{"formula": "lithium tantalum niobium oxide Li₁₆Ta₁₅NbO₄₈", "sg": "Cm", "xc": "r²SCANh", "heat of formation [eV atom⁻¹]": -2.8}
{"formula": "Hf₃Al intermetallic", "sg": "Cmcm", "xc": "DFT (r2SCAN)", "heat of formation [eV atom⁻¹]": -0.2}
{"formula": "Ga5P2As3", "sg": "C2", "xc": "SevenNet-0 (machine-learned potential)", "heat of formation [eV atom⁻¹]": -0.4}
{"formula": "TaPd₆Sn intermetallic", "sg": "P4/mmm", "xc": "DFT (r2SCAN)", "heat of formation [eV atom⁻¹]": -0.5}
{"formula": "C₉H₇N₇", "sg": "Pc", "xc": "r²SCAN+rVV10", "heat of formation [eV atom⁻¹]": 0.1}
{"formula": "Sn₅S₂SeTe₂", "sg": "R3̄m", "xc": "rSCAN", "remark": "doubtful: it includes the strain energy of another functional's geometry", "heat of formation [eV atom⁻¹]": -0.3}
{"formula": "Ag₂Ga₄Al₃ intermetallic", "sg": "C2/m", "xc": "DFT (r2SCAN)", "heat of formation [eV atom⁻¹]": 0.1}
{"formula": "MgVCo4Ga2", "sg": "P4/mmm", "xc": "vdW-DF-cx", "remark": "doubtful: it includes the strain energy of another functional's geometry", "heat of formation [eV atom⁻¹]": -0.3}